Simulation summary

At the HSE06 level, hexagonal terbium hydroxide (remark: 4f levels left out) shows a calculated energy gap of 5.5 eV. According to r2SCAN, K3Au2 in Immm, orthorhombic has an unscreened free-carrier plasma energy ħω_p of 2.74 eV, a smallest principal Drude plasma energy ħω_p of 2.36 eV, an energy of the lowest-lying plasmon of 6.53 eV, a solar-weighted absorptance of an optically thick sample of 66 % and a spectral width of the indefinite-permittivity range of 0.00 eV. According to PET-MAD-S 1.6 (machine-learned potential), CaYAu2Zn2 in C2/m, monoclinic has a maximum zone-centre vibrational frequency of the computational cell of 197.6 cm-1. According to HSE06 + SOC, conduction-band electrons in SrCaMo2O8 in I-4m2, tetragonal has a maximum S²σ/τ at 300 K of 4.4 ×10¹⁰ W/(m K² s), a maximum S²σ/τ at 600 K of 11 ×10¹⁰ W/(m K² s) and a maximum S²σ/τ at 900 K of 18 ×10¹⁰ W/(m K² s). At the HSEsol level, CH7P7O4 in Pc (at 4.5 GPa) (remark: doubtful) shows a me* of 1.56 m_e. According to MACE-MPA-0 (machine-learned potential), Mg2Pb3S3Se2 in R-3m (+1% biaxial strain in the (10-10) plane) has a wavenumber of the lowest-lying optical phonon at the Brillouin zone centre (negative if imaginary) of 23.71 cm-1. According to r2SCAN, TiW2 in P-3m1 has a phonon-limited basal-plane resistivity at 300 K of 15.35 μΩ·cm, an e-ph resistivity at 300 K (I ∥ c) of 16.33 μΩ·cm, an electron-phonon coupling strength λ of 0.455 and an electron mean free path (EMFP) at 300 K of 5.346 nm. According to r2SCAN, Pd2TiIn in P63/mmc has a mean Pd Bader volume of 19.6 Å³, a mean Ti Bader volume of 11.1 Å³ and a mean In Bader volume of 18.8 Å³. At the r2SCAN level, SrRuIrSn2 in P4/nmm shows a ruthenium 4d occupation number per atom of 7.7, a centroid of the occupied Ru 4d PDOS (EF = 0) of -1.45 eV, an iridium 5d occupation number per atom of 8.3, a centroid of the occupied Ir 5d PDOS (EF = 0) of -2.44 eV, a tin 5s occupation number per atom of 1.4 and a centroid of the occupied Sn 5s PDOS (EF = 0) of -7.74 eV. At the r2SCAN level, Y4RhInGe4 in C2/m shows an yttrium 4d occupation number per atom of 2.1, a centroid of the occupied Y 4d PDOS (EF = 0) of -2.47 eV, a rhodium 4d occupation number per atom of 8.4, a centroid of the occupied Rh 4d PDOS (EF = 0) of -2.82 eV, an indium 5s occupation number per atom of 1.1 and a centroid of the occupied In 5s PDOS (EF = 0) of -6.17 eV. According to r2SCAN+DMFT at 600 K with a fixed double counting, paramagnetic, Ta3MnB3 in Cmcm has a calculated paramagnetic-phase band gap from dynamical mean-field theory of 0.0 eV, a largest single-axis instantaneous local moment from dynamical mean-field theory of 2.00 μ_B and a largest long-time local moment (z component, paramagnetic DMFT) of 0.70 μ_B. According to r2SCAN, Y3Co2Ga in P4/mmm, tetragonal has a bulk modulus of 72 GPa. According to r2SCAN, E-Mg3Cr2Al18 has a shear modulus of elasticity of 59.1 GPa, an elastic modulus (E) of 145 GPa, a Poisson ratio of 0.23, a theoretical density of 2.94 g/cc, a hydrostatic bulk modulus of 88.0 GPa and an A^U of 0.06. Measurements on it find a density of 2.8 g/cm³ (experimental, not X-ray). According to r2SCAN+rVV10 shifted to the HSE06 gap, FrLaZnSe3 in Cmcm, orthorhombic has a direct-transition absorption onset at α = 1 × 10⁴ cm⁻¹ of 3.14 eV, a calculated onset–gap separation (E_onset − E_gap) of 0.16 eV, a direct-transition absorption onset at α = 10 × 10⁴ cm⁻¹ of 3.70 eV, a coefficient of direct absorption for 589 nm light of 0.00 per μm and a theoretical maximum power conversion efficiency of a 0.5 μm thick solar cell from direct absorption of 3.3 %. According to r2SCAN, Hf3Se4 in P63/m, hexagonal has a cell volume per atom of 24 Å3/atom. At the HSE06 + SOC level, conduction-band electrons in CdInSbTe in R3m, rhombohedral shows a thermoelectric power (TEP) at 600 K with doping of 1e+18 per cubic centimetre of -215 uV/K and a thermoelectric power (TEP) at 600 K with doping of 1e+19 per cubic centimetre of -82 uV/K. At the r2SCAN level, CsCl-type OsAl (remark: metallic, and in good metals electrons carry most of the heat) shows a Pugh ratio (K/G) of 1.93, a vl of 5.69 km/s, a shear wave velocity of 3.15 km/s, a vm of 3.51 km/s, a Debye temperature (ΘD) of 439 K and a κ_min of 1.2 W/m-K. At the r2SCAN level, YPtAuGa2 in P4/nmm shows a volume-normalized absorption cross section of a small nanosphere in water (400–700 nm) of 25 μm²/μm³ and a volume-normalized absorption cross section of a small nanosphere in water (700–1350 nm) of 4.8 μm²/μm³. At the r2SCAN level, IrPtZn5 in P4/mmm, tetragonal shows an interband imaginary permittivity ε″ at 0.5 eV of 60, an interband imaginary permittivity ε″ at 0.75 eV of 39, an interband imaginary permittivity ε″ at 1 eV of 26, an interband imaginary permittivity ε″ at 1.25 eV of 20, an interband imaginary permittivity ε″ at 1.5 eV of 17 and an interband imaginary permittivity ε″ at 2 eV of 18. At the r2SCAN+rVV10 level, TaNbS4 in P-6m2, hexagonal shows a spectral width of the indefinite-permittivity range of 0.20 eV and an average imaginary part of the interband relative permittivity (800–2500 nm) of 1.6. At the r2SCAN+U and HSE06 level, delafossite silver chromite in R-3m, rhombohedral shows a high-frequency dielectric constant ε∞ of 5.93, an ε_ionic of 3.32, a n of 2.44, a birefringence δ of 0.110, an electronic zero-frequency reflectivity R(0) of 0.175 and an electronic polarizability volume of 7.14 Å³ per formula unit. According to HSE06, Mg2CdZnTe4 in Pmm2, orthorhombic has an a-axis length of 4.524 Å, a lattice parameter b of 9.075 Å and a lattice constant c of 6.411 Å. At the r2SCAN and r2SCAN+rVV10 level, AgCd2InS4 in I-42m, tetragonal shows a static k value of 9. According to r2SCAN, Li_Ga-Be_i in wurtzite gallium nitride in P63mc, hexagonal (remark: Li_Ga–Be_i(0) can rearrange into a lower defect; Li_Ga–Be_i(0) is lower with its parts further apart; Li_Ga–Be_i can rearrange into a lower defect) has a (+1/0) defect level above the top of the valence band of 0.13 eV. At the r2SCAN+rVV10 level, C7H3OClF2 in P-1, triclinic shows a hole effective mass mh* at 19° from the b* axis of 1.9 m_e and an effective mass of holes at 14° to the a-axis of 3.2 m_e. At the r2SCAN level, Hf5AlSn2 in I4/mcm, tetragonal (remark: metallic, and in good metals electrons carry most of the heat) shows a Pugh ratio (K/G) of 2.13, a vl of 4.18 km/s, a shear wave velocity of 2.25 km/s, a vm of 2.51 km/s, a Debye temperature (ΘD) of 271 K and a κ_min of 0.63 W/m-K. According to r2SCAN, Mg6PtAg3 in P21/m, monoclinic has an electronic density of states at the Fermi level N(EF) of 0.27 per eV per atom. According to r2SCAN, Rb2YScS4 in P-3m1, trigonal has a wavenumber of the lowest-lying optical phonon at the Brillouin zone centre (negative if imaginary) of 52.79 cm-1, an average electronic part of the relative permittivity of 4.768, a static refractive index n(0) averaged over directions of 2.184 and a double refraction (ne − no) of -0.255. At the r2SCAN+rVV10 level, TiPtSi in F-43m shows an E_form of -1.0 eV/atom. At the r2SCAN level, Y7Co2Te2 in Imm2 shows a DOS at EF with SOC of 0.49 per eV per atom. At the r2SCAN + SOC level, K3BaCu7S6 in C2/m, monoclinic (remark: The undoped crystal's own electrons and holes change the coefficient by 10 μV/K or more up to 10¹⁸ per cm³ at 300 K, up to 10¹⁹ at 600 K and up to 10²⁰ at 900 K, and the second set's often at heavier doping and lower temperature too. Those values, of which some even have their sign reversed, hang on the gap, and on giving electrons and holes the same relaxation time. r2SCAN usually makes a gap too narrow. HSE06 gives these bands a gap of 1.12 eV) shows a Seebeck coefficient α at 300 K without doping of -222 uV/K, a Seebeck coefficient α at 600 K without doping of -134 uV/K and a Seebeck coefficient α at 900 K without doping of -106 uV/K. According to r2SCAN+rVV10, BaAu2SnS4 in I222, orthorhombic (T = 600 K) has a wavenumber below which modes carry 50% of the heat in a polycrystal with 100 nm grains of 30 cm-1 and a wavenumber below which modes carry 90% of the heat in a polycrystal with 100 nm grains of 79 cm-1.